{"compound": "Ag3 Ga1", "space_group": "P-6m2", "method": "HSE06 hybrid DFT", "unit cell volume (Z = 1) [Å³]": 69.77}
{"compound": "B2 Cr2 Si1", "space_group": "Cmmm", "method": "r2SCAN meta-GGA", "conventional cell volume [Å³]": 87.50, "number of atoms in the cell": 10}